Formula & Space group & Theory & Result \\
\hline
PdSn2 & F-43m & r²SCAN, harmonic & min. optical phonon freq. at Γ (DFT-r2SCAN, neg. if imag.) 34 1/cm; r2SCAN frequency of the highest-lying Γ phonon before the LO-TO correction 160 1/cm; lowest r2SCAN vibrational frequency among modes that double the unit cell (negative for an imaginary mode) 26 1/cm; max. imag. phonon freq. (r2SCAN, listed as negative, 0 if none) 0 1/cm; highest phonon frequency calculated with r2SCAN 160 1/cm; first moment of the normalized r2SCAN phonon density of states 99 1/cm \\
MoNOF7 & P1 & r²SCAN+rVV10, harmonic & min. optical phonon freq. at Γ (DFT-r2SCAN, neg. if imag.) 65 1/cm; r2SCAN frequency of the highest-lying Γ phonon before the LO-TO correction 2309 1/cm; lowest r2SCAN vibrational frequency among modes that double the unit cell (negative for an imaginary mode) 36 1/cm; max. imag. phonon freq. (r2SCAN, listed as negative, 0 if none) 0 1/cm; highest phonon frequency calculated with r2SCAN 2317 1/cm; first moment of the normalized r2SCAN phonon density of states 372 1/cm \\
chalcopyrite CaGeN2 & - & r²SCAN, harmonic & min. optical phonon freq. at Γ (DFT-r2SCAN, neg. if imag.) 145 1/cm; r2SCAN frequency of the highest-lying Γ phonon before the LO-TO correction 785 1/cm; lowest r2SCAN vibrational frequency among modes that double the unit cell (negative for an imaginary mode) -39 1/cm; max. imag. phonon freq. (r2SCAN, listed as negative, 0 if none) -39 1/cm; highest phonon frequency calculated with r2SCAN 822 1/cm \\